Calculated properties

Within an index that was given by hand, Sc3RhZn2 [Cmmm] (gap: HSE06, wavelength: 193, period: 100, width: 30, height: 150) (remark: with an index that was given by hand) is found to have a wire-grid polarizer extinction ratio at 193 nm of 7.0 dB, a transmittance of the wire-grid polariser at a wavelength of 193 nm of 26 %, a real part of the film's complex refractive index at 193 nm of 0.65 and an Im(ñ) of the film at 193 nm of 2.01. Within Meep, on r2SCAN, Cu2Ni3Se8 [C2/m] is found to have a wire-grid polarizer extinction ratio at 193 nm of 28.8 dB and a transmittance of the wire-grid polariser at a wavelength of 193 nm of 29 %. Within Meep, on r2SCAN+U with the gap of HSE06, crednerite CuMnO2 is found to have a wire-grid polarizer extinction ratio at 193 nm of 29.8 dB and a transmittance of the wire-grid polariser at a wavelength of 193 nm of 27 %. Sr5Ga6O14 [P21/c] was studied in Meep, on r2SCAN with the gap of HSE06, where its wire-grid polarizer extinction ratio at 193 nm equals 7.2 dB and its transmittance of the wire-grid polariser at a wavelength of 193 nm equals 64 %.